- MnNi2Pt (I-4m2): DFT (r2SCAN) manganese electric field gradient (Vzz) -1.19 ×10²¹ V/m², Mn quadrupolar asymmetry parameter ηQ 0.00, magnitude of the Mn quadrupole coupling constant 9.52 MHz, highest nuclear quadrupole resonance frequency of manganese 2.86 MHz
- Sc4RuAg (P4/mmm): DFT (r2SCAN) ruthenium electric field gradient (Vzz) 5.69 ×10²¹ V/m², Ru quadrupolar asymmetry parameter ηQ 0.00, magnitude of the Ru quadrupole coupling constant 63.3 MHz, highest nuclear quadrupole resonance frequency of ruthenium 19.0 MHz, silver electric field gradient (Vzz) -2.06 ×10²¹ V/m², Ag quadrupolar asymmetry parameter ηQ 0.00
- Bi2AlSe4Br (C2/m): r2SCAN+rVV10 bismuth electric field gradient (Vzz) -17.2 ×10²¹ V/m², Bi quadrupolar asymmetry parameter ηQ 0.62, magnitude of the Bi quadrupole coupling constant 176 MHz, highest nuclear quadrupole resonance frequency of bismuth 28.3 MHz, aluminum electric field gradient (Vzz) -1.46 ×10²¹ V/m², Al quadrupolar asymmetry parameter ηQ 0.39
- BaPd2In2 (I4/mmm): DFT (r2SCAN) barium electric field gradient (Vzz) 0.38 ×10²¹ V/m², Ba quadrupolar asymmetry parameter ηQ 0.00, magnitude of the Ba quadrupole coupling constant 2.19 MHz, highest nuclear quadrupole resonance frequency of barium 1.09 MHz
- marcasite-type osmium diphosphide: DFT (r2SCAN) phosphorus electric field gradient (Vzz) -7.25 ×10²¹ V/m², P quadrupolar asymmetry parameter ηQ 0.56
- RbTlCuBr4 (P21): r2SCAN+U+rVV10 rubidium electric field gradient (Vzz) -2.44 ×10²¹ V/m², Rb quadrupolar asymmetry parameter ηQ 0.88, magnitude of the Rb quadrupole coupling constant 7.87 MHz, highest nuclear quadrupole resonance frequency of rubidium 4.41 MHz, thallium electric field gradient (Vzz) -4.33 ×10²¹ V/m², Tl quadrupolar asymmetry parameter ηQ 0.44
- Tl2CoCl4 (P21/m): r2SCAN+U+rVV10 cobalt electric field gradient (Vzz) 1.05 ×10²¹ V/m², Co quadrupolar asymmetry parameter ηQ 0.18, magnitude of the Co quadrupole coupling constant 10.7 MHz, highest nuclear quadrupole resonance frequency of cobalt 2.28 MHz
- SnSb3Te6 (Cm): r2SCAN+rVV10 tin electric field gradient (Vzz) 1.28 ×10²¹ V/m², Sn quadrupolar asymmetry parameter ηQ 0.72
- SrAg3Al2 (Pnma): DFT (r2SCAN) strontium electric field gradient (Vzz) 3.30 ×10²¹ V/m², Sr quadrupolar asymmetry parameter ηQ 0.97, magnitude of the Sr quadrupole coupling constant 24.3 MHz, highest nuclear quadrupole resonance frequency of strontium 3.72 MHz, aluminum electric field gradient (Vzz) -0.91 ×10²¹ V/m², Al quadrupolar asymmetry parameter ηQ 0.65
- Ca2CuGe3 (P6/mmm): DFT (r2SCAN) copper electric field gradient (Vzz) 3.77 ×10²¹ V/m², Cu quadrupolar asymmetry parameter ηQ 0.00, magnitude of the Cu quadrupole coupling constant 20.1 MHz, highest nuclear quadrupole resonance frequency of copper 10.0 MHz, germanium electric field gradient (Vzz) 6.12 ×10²¹ V/m², Ge quadrupolar asymmetry parameter ηQ 0.24
- MgTeO3·6H2O (R3): r2SCAN+rVV10 magnesium electric field gradient (Vzz) -0.025 ×10²¹ V/m², Mg quadrupolar asymmetry parameter ηQ 0.00, magnitude of the Mg quadrupole coupling constant 0.121 MHz, highest nuclear quadrupole resonance frequency of magnesium 0.036 MHz, tellurium electric field gradient (Vzz) -44.5 ×10²¹ V/m², Te quadrupolar asymmetry parameter ηQ 0.00
- Ca4Pd3Ag2 (C2/m): DFT (r2SCAN) silver electric field gradient (Vzz) 4.46 ×10²¹ V/m², Ag quadrupolar asymmetry parameter ηQ 0.22